| Compound | Space group | Method | Result |
|---|---|---|---|
| HgCdSSe | R3m, no. 160 | Stillinger-Weber (force field) | cell volume V (hexagonal axes) 317.2 Å³; number of formula units Z 3 |
| CrAlLi3O5 | Pna21, no. 33 | r2SCAN+U | cell volume V (40 atoms) 413.6 Å³ |